| Crystal | Symmetry | Functional | Result |
|---|---|---|---|
| Ag5B2F12 | P-1 | r2SCAN | electric field gradient (EFG) Vzz at boron nuclei -0.022 ×10²¹ V/m²; EFG asymmetry parameter η at the B site 0.95; absolute value of the nuclear quadrupole coupling constant of boron 0.021 MHz; highest zero-field quadrupole resonance frequency of the B nuclei 0.012 MHz |
| LaY3Pd4 | Pm | r2SCAN | electric field gradient (EFG) Vzz at lanthanum nuclei 9.03 ×10²¹ V/m²; EFG asymmetry parameter η at the La site 0.20; absolute value of the nuclear quadrupole coupling constant of lanthanum 45.0 MHz; highest zero-field quadrupole resonance frequency of the La nuclei 9.60 MHz |
| MgMnInO4 | P4122 | r2SCAN+U | electric field gradient (EFG) Vzz at magnesium nuclei 0.37 ×10²¹ V/m²; EFG asymmetry parameter η at the Mg site 0.66; absolute value of the nuclear quadrupole coupling constant of magnesium 1.79 MHz; highest zero-field quadrupole resonance frequency of the Mg nuclei 0.499 MHz; electric field gradient (EFG) Vzz at manganese nuclei -4.52 ×10²¹ V/m²; EFG asymmetry parameter η at the Mn site 0.08 |
| Ga3InPd4Y2 | P-4m2 | r2SCAN | electric field gradient (EFG) Vzz at yttrium nuclei 4.25 ×10²¹ V/m²; EFG asymmetry parameter η at the Y site 0.13; electric field gradient (EFG) Vzz at indium nuclei -9.71 ×10²¹ V/m²; EFG asymmetry parameter η at the In site 0.00; absolute value of the nuclear quadrupole coupling constant of indium 181 MHz; highest zero-field quadrupole resonance frequency of the In nuclei 30.2 MHz |
| VAlY2O6 | P2_1/c | r2SCAN+U | electric field gradient (EFG) Vzz at yttrium nuclei -6.81 ×10²¹ V/m²; EFG asymmetry parameter η at the Y site 0.10; electric field gradient (EFG) Vzz at aluminum nuclei 0.56 ×10²¹ V/m²; EFG asymmetry parameter η at the Al site 0.70; absolute value of the nuclear quadrupole coupling constant of aluminum 1.97 MHz; highest zero-field quadrupole resonance frequency of the Al nuclei 0.547 MHz |
| Na2K3RbBr6 | C2/m | r2SCAN+rVV10 | electric field gradient (EFG) Vzz at rubidium nuclei -2.29 ×10²¹ V/m²; EFG asymmetry parameter η at the Rb site 0.39; absolute value of the nuclear quadrupole coupling constant of rubidium 7.40 MHz; highest zero-field quadrupole resonance frequency of the Rb nuclei 3.79 MHz; electric field gradient (EFG) Vzz at sodium nuclei 0.141 ×10²¹ V/m²; EFG asymmetry parameter η at the Na site 0.44 |
| BaSeHI | C2/m | r2SCAN+rVV10 | electric field gradient (EFG) Vzz at barium nuclei 5.45 ×10²¹ V/m²; EFG asymmetry parameter η at the Ba site 0.07; absolute value of the nuclear quadrupole coupling constant of barium 31.1 MHz; highest zero-field quadrupole resonance frequency of the Ba nuclei 15.6 MHz; electric field gradient (EFG) Vzz at hydrogen nuclei 1.81 ×10²¹ V/m²; EFG asymmetry parameter η at the H site 0.02 |
| NaFe4Mo5O20 | P-1 | r2SCAN+U | electric field gradient (EFG) Vzz at sodium nuclei 2.09 ×10²¹ V/m²; EFG asymmetry parameter η at the Na site 0.19; absolute value of the nuclear quadrupole coupling constant of sodium 5.26 MHz; highest zero-field quadrupole resonance frequency of the Na nuclei 2.65 MHz |
| Zn2RhBa6 | P2_1/c | r2SCAN | electric field gradient (EFG) Vzz at zinc nuclei 2.41 ×10²¹ V/m²; EFG asymmetry parameter η at the Zn site 0.92; absolute value of the nuclear quadrupole coupling constant of zinc 7.11 MHz; highest zero-field quadrupole resonance frequency of the Zn nuclei 1.91 MHz |
| PtK2O2 | Immm | r2SCAN | electric field gradient (EFG) Vzz at potassium nuclei 1.20 ×10²¹ V/m²; EFG asymmetry parameter η at the K site 0.70; absolute value of the nuclear quadrupole coupling constant of potassium 1.76 MHz; highest zero-field quadrupole resonance frequency of the K nuclei 0.948 MHz; electric field gradient (EFG) Vzz at oxygen nuclei -9.61 ×10²¹ V/m²; EFG asymmetry parameter η at the O site 0.76 |
| Pt3RhMg4 | I4/mmm | r2SCAN | electric field gradient (EFG) Vzz at magnesium nuclei 0.07 ×10²¹ V/m²; EFG asymmetry parameter η at the Mg site 0.43; absolute value of the nuclear quadrupole coupling constant of magnesium 0.337 MHz; highest zero-field quadrupole resonance frequency of the Mg nuclei 0.098 MHz; electric field gradient (EFG) Vzz at rhodium nuclei 0.56 ×10²¹ V/m²; EFG asymmetry parameter η at the Rh site 0.00 |
| OsCaRaO6 | P312 | r2SCAN | electric field gradient (EFG) Vzz at oxygen nuclei -3.37 ×10²¹ V/m²; EFG asymmetry parameter η at the O site 0.87; absolute value of the nuclear quadrupole coupling constant of oxygen 2.09 MHz; highest zero-field quadrupole resonance frequency of the O nuclei 0.564 MHz |
| NiCrV4 | P4/mmm | r2SCAN | electric field gradient (EFG) Vzz at chromium nuclei 0.08 ×10²¹ V/m²; EFG asymmetry parameter η at the Cr site 0.79; absolute value of the nuclear quadrupole coupling constant of chromium 0.303 MHz; highest zero-field quadrupole resonance frequency of the Cr nuclei 0.166 MHz; electric field gradient (EFG) Vzz at nickel nuclei -0.56 ×10²¹ V/m²; EFG asymmetry parameter η at the Ni site 0.35 |
| CaAgZn4 | F-43m | r2SCAN | electric field gradient (EFG) Vzz at calcium nuclei 0.00 ×10²¹ V/m²; electric field gradient (EFG) Vzz at silver nuclei 0.00 ×10²¹ V/m²; electric field gradient (EFG) Vzz at zinc nuclei -2.19 ×10²¹ V/m²; EFG asymmetry parameter η at the Zn site 0.00; absolute value of the nuclear quadrupole coupling constant of zinc 6.47 MHz; highest zero-field quadrupole resonance frequency of the Zn nuclei 1.94 MHz |
| SnAu2SrGe | P4/nmm | r2SCAN | electric field gradient (EFG) Vzz at strontium nuclei 1.74 ×10²¹ V/m²; EFG asymmetry parameter η at the Sr site 0.00; absolute value of the nuclear quadrupole coupling constant of strontium 12.8 MHz; highest zero-field quadrupole resonance frequency of the Sr nuclei 2.13 MHz; electric field gradient (EFG) Vzz at tin nuclei -11.3 ×10²¹ V/m²; EFG asymmetry parameter η at the Sn site 0.00 |
| Zn11FeSc | C2/m | r2SCAN | electric field gradient (EFG) Vzz at scandium nuclei -1.51 ×10²¹ V/m²; EFG asymmetry parameter η at the Sc site 0.57; absolute value of the nuclear quadrupole coupling constant of scandium 8.06 MHz; highest zero-field quadrupole resonance frequency of the Sc nuclei 1.67 MHz; electric field gradient (EFG) Vzz at iron nuclei -3.24 ×10²¹ V/m²; EFG asymmetry parameter η at the Fe site 0.20 |
| CsYSe2O8 | P-3 | r2SCAN | electric field gradient (EFG) Vzz at selenium nuclei -6.30 ×10²¹ V/m²; EFG asymmetry parameter η at the Se site 0.00 |
| ZnRh2Zr | P4/mmm | r2SCAN | electric field gradient (EFG) Vzz at zirconium nuclei 2.64 ×10²¹ V/m²; EFG asymmetry parameter η at the Zr site 0.00; absolute value of the nuclear quadrupole coupling constant of zirconium 11.2 MHz; highest zero-field quadrupole resonance frequency of the Zr nuclei 3.37 MHz; electric field gradient (EFG) Vzz at rhodium nuclei -7.22 ×10²¹ V/m²; EFG asymmetry parameter η at the Rh site 0.00 |
| Al9Nb2Y3 | Immm | r2SCAN | electric field gradient (EFG) Vzz at niobium nuclei 9.26 ×10²¹ V/m²; EFG asymmetry parameter η at the Nb site 0.55; absolute value of the nuclear quadrupole coupling constant of niobium 71.7 MHz; highest zero-field quadrupole resonance frequency of the Nb nuclei 11.6 MHz |
| Sn5Cu3Sr2 | Ibam | r2SCAN | electric field gradient (EFG) Vzz at strontium nuclei 1.94 ×10²¹ V/m²; EFG asymmetry parameter η at the Sr site 0.22; absolute value of the nuclear quadrupole coupling constant of strontium 14.3 MHz; highest zero-field quadrupole resonance frequency of the Sr nuclei 2.38 MHz |
| NpH3CPO5 | P-1 | r2SCAN+rVV10 | electric field gradient (EFG) Vzz at carbon nuclei 0.64 ×10²¹ V/m²; EFG asymmetry parameter η at the C site 0.64; electric field gradient (EFG) Vzz at phosphorus nuclei -4.26 ×10²¹ V/m²; EFG asymmetry parameter η at the P site 0.74 |
| InPbRbBr6 | P-31c | r2SCAN+rVV10 | electric field gradient (EFG) Vzz at rubidium nuclei -0.178 ×10²¹ V/m²; EFG asymmetry parameter η at the Rb site 0.00; absolute value of the nuclear quadrupole coupling constant of rubidium 0.575 MHz; highest zero-field quadrupole resonance frequency of the Rb nuclei 0.288 MHz; electric field gradient (EFG) Vzz at lead nuclei 4.69 ×10²¹ V/m²; EFG asymmetry parameter η at the Pb site 0.00 |
| Mo3W2Ta3 | Immm | r2SCAN | electric field gradient (EFG) Vzz at tungsten nuclei -4.22 ×10²¹ V/m²; EFG asymmetry parameter η at the W site 0.37 |
| VInTl2Cl6 | P-1 | r2SCAN+U+rVV10 | electric field gradient (EFG) Vzz at vanadium nuclei 7.17 ×10²¹ V/m²; EFG asymmetry parameter η at the V site 0.34; absolute value of the nuclear quadrupole coupling constant of vanadium 9.02 MHz; highest zero-field quadrupole resonance frequency of the V nuclei 1.91 MHz |
| Ba3Fe(BO3)3 | R-3 | r2SCAN+U | electric field gradient (EFG) Vzz at barium nuclei -10.8 ×10²¹ V/m²; EFG asymmetry parameter η at the Ba site 0.38; absolute value of the nuclear quadrupole coupling constant of barium 61.4 MHz; highest zero-field quadrupole resonance frequency of the Ba nuclei 31.4 MHz; electric field gradient (EFG) Vzz at boron nuclei 2.69 ×10²¹ V/m²; EFG asymmetry parameter η at the B site 0.14 |
| GaSr2 | I4/mmm | r2SCAN+rVV10 | electric field gradient (EFG) Vzz at strontium nuclei 0.83 ×10²¹ V/m²; EFG asymmetry parameter η at the Sr site 0.00; absolute value of the nuclear quadrupole coupling constant of strontium 6.14 MHz; highest zero-field quadrupole resonance frequency of the Sr nuclei 1.02 MHz; electric field gradient (EFG) Vzz at gallium nuclei -2.01 ×10²¹ V/m²; EFG asymmetry parameter η at the Ga site 0.00 |
| CoNi2Rh9 | P4/mmm | r2SCAN | electric field gradient (EFG) Vzz at cobalt nuclei 3.44 ×10²¹ V/m²; EFG asymmetry parameter η at the Co site 0.00; absolute value of the nuclear quadrupole coupling constant of cobalt 35.0 MHz; highest zero-field quadrupole resonance frequency of the Co nuclei 7.49 MHz; electric field gradient (EFG) Vzz at nickel nuclei 0.03 ×10²¹ V/m² |
| Mo6WTa | P4/mmm | r2SCAN | electric field gradient (EFG) Vzz at tantalum nuclei 1.16 ×10²¹ V/m²; EFG asymmetry parameter η at the Ta site 0.00; absolute value of the nuclear quadrupole coupling constant of tantalum 89.1 MHz; highest zero-field quadrupole resonance frequency of the Ta nuclei 19.1 MHz; electric field gradient (EFG) Vzz at tungsten nuclei -1.04 ×10²¹ V/m²; EFG asymmetry parameter η at the W site 0.00 |
| AlGa2Au4Y | R-3m | r2SCAN | electric field gradient (EFG) Vzz at aluminum nuclei 0.80 ×10²¹ V/m²; EFG asymmetry parameter η at the Al site 0.00; absolute value of the nuclear quadrupole coupling constant of aluminum 2.82 MHz; highest zero-field quadrupole resonance frequency of the Al nuclei 0.846 MHz |
| ZnAu2Ag | Cmmm | r2SCAN | electric field gradient (EFG) Vzz at silver nuclei -2.35 ×10²¹ V/m²; EFG asymmetry parameter η at the Ag site 0.88; electric field gradient (EFG) Vzz at zinc nuclei -1.10 ×10²¹ V/m²; EFG asymmetry parameter η at the Zn site 0.94; absolute value of the nuclear quadrupole coupling constant of zinc 3.23 MHz; highest zero-field quadrupole resonance frequency of the Zn nuclei 0.863 MHz |
| In2Sc2Rb2O7 | P-31m | r2SCAN | electric field gradient (EFG) Vzz at rubidium nuclei -7.60 ×10²¹ V/m²; EFG asymmetry parameter η at the Rb site 0.00; absolute value of the nuclear quadrupole coupling constant of rubidium 24.5 MHz; highest zero-field quadrupole resonance frequency of the Rb nuclei 12.3 MHz; electric field gradient (EFG) Vzz at scandium nuclei 1.06 ×10²¹ V/m²; EFG asymmetry parameter η at the Sc site 0.00 |
| Hf7Sb2As2 | Imm2 | r2SCAN | electric field gradient (EFG) Vzz at arsenic nuclei -6.59 ×10²¹ V/m²; EFG asymmetry parameter η at the As site 0.67; absolute value of the nuclear quadrupole coupling constant of arsenic 49.5 MHz; highest zero-field quadrupole resonance frequency of the As nuclei 26.5 MHz |